formula, symmetry, system, theory, remark, result
Al₂RuTi, "F4̄3m, no. 216", -, r2SCAN, -, electronic permittivity 26.6; ionic permittivity 28.3; refractive index 5.16; birefringence 0.000; reflectance below the gap 0.456; electronic polarisability 12.2 Å³ per formula unit
SrSiF, "R3̄m, no. 166", -, HSE06, -, calculated least direct gap 1.73 eV; calculated band gap with spin-orbit coupling 0.83 eV
Np₃MgK₂O₁₂, "P1̄, no. 2", -, r²SCAN+U, -, calculated least direct gap 1.47 eV; calculated band gap with spin-orbit coupling 1.03 eV
ZnGaInO₄, "P2/m, no. 10", "Sn_In–v_Zn complex, alloy with ordered site occupancy", HSE06, Sn_In–v_Zn can rearrange into a lower defect, metastable transition level above valence band (0/-1) 0.83 eV; metastable transition level below conduction band (0/-1) 2.15 eV